Simulation summary

Q: What does r2SCAN with HSE06 band edges give for the V_Si defect in B20 ruthenium monosilicide (remark: further charges may be stable)?
A: The zero phonon line (hole capture at charge -3) is 0.47 eV, the relaxation energy (hole capture at charge -3) is 0.02 eV, the emission peak if radiative (hole capture at charge -3) is 0.45 eV and the emission width at 300 K (hole capture at charge -3) is 0.08 eV.

Task: estimate the HSE06 result for ScMo2O6 (P4_2/mnm, #136).
Answer: volume 11.4 Å³ per atom

Task: estimate the r2SCAN+rVV10 result for monolayer PdSe2 on Cu(110) (remark: the sheet didn't stay whole).
Answer: unrelaxed work of separation 1.576 J/m², spacing 1.94 Å, work function of the contact 4.505 eV and change of vacuum level on adding the sheet 0.442 eV

Task: estimate the HSE06 with spin–orbit coupling result for holes in calcium pyrovanadate (P-1, #2) (remark: The holes are so heavy that they may hop rather than move in bands, which the calculation assumes).
Answer: Seebeck coefficient at 600 K (doping 1e+18 per cm³) 781 μV/K, Seebeck coefficient at 600 K (doping 1e+19 per cm³) 583 μV/K, Seebeck coefficient at 600 K (doping 1e+20 per cm³) 385 μV/K and Seebeck coefficient at 600 K (doping 1e+21 per cm³) 192 μV/K

Task: estimate the r2SCAN shifted to the HSE06 gap result for Ag2HgF4 (Imma, #74).
Answer: refractive index at 589 nm (along a) 1.83, refractive index at 589 nm (along b) 1.91 and refractive index at 589 nm (along c) 1.94

Q: What does MACE-MPA-0 (machine-learned potential) give for a neutral Ni-on-Al antisite (12-fold site) in Ti6Ni7Al16 (Fm-3m) (29-atom cell, from the pure elements)?
A: The defect formation energy is 0.30 eV.

Task: estimate the r2SCAN+rVV10 result for P4/nmm Ta2Se(001) on I4/mmm Rb2CaH4(001).
Answer: shortest distance across 3.23 Å and interface dipole 0.62 eV

Task: estimate the r2SCAN+rVV10 result for BaMnSe3 (P6_3/mmc, #194).
Answer: mean Bader charge (Ba) 1.51 e, mean Bader charge (Mn) 1.16 e and mean Bader charge (Se) -0.89 e

Q: What does r2SCAN+U+rVV10 give for Sn2VCl6 (P21/c)?
A: The distance to the next valence band of its spin is 0.04 eV.

Q: What does r2SCAN with HSE06 band edges give for the Au_i defect in periclase (magnesium oxide) (in the growth that favours it most) (remark: further charges may be stable)?
A: The formation energy with Fermi level in mid gap is 10.67 eV.

Task: estimate the r2SCAN result for Fe13Pt3 (Amm2).
Answer: log moment slope with log volume 0.47 and hydrostatic bulk modulus 191 GPa

Q: What does r2SCAN give for BaCaZn2Si2 (P-3m1)?
A: The nearest neighbours (Zn–Si) is 2.47 Å, the nearest neighbours (Ca–Zn) is 3.16 Å and the nearest neighbours (Ba–Si) is 3.48 Å.

Task: estimate the r2SCAN with HSE06 band edges result for the V_In defect in In6TeO12 (R-3, #148) (in the growth that favours it most) (remark: further charges may be stable).
Answer: formation energy with Fermi level at valence band top (charge -3) 11.67 eV

When Cu on ZrO2 is measured, the work of adhesion is 0.65 J/m² (liquid metal).
Q: What does r2SCAN+rVV10 give for Cu(001) on ZrO2(001) (tetragonal zirconia structure) (remark: this method failed a lab check: a work of adhesion's change between two substrates)?
A: The work of separation is 1.03 J/m², the work of adhesion (at most twice the metal's surface energy) is 1.03 J/m² and the contact angle is 119 degrees.

Q: What does r2SCAN+rVV10 give for L12 ThRh3(111) on foordite SnNb2O6(100) (remark: this method failed a lab check: work of separation)?
A: The work of separation is 2.08 J/m².

Task: estimate the HSE06 result for CdAlSbS (Pmn2_1, #31).
Answer: least vertical distance from the electrons' band to the next, near its edge, in HSE06, up to 5 eV 0.74 eV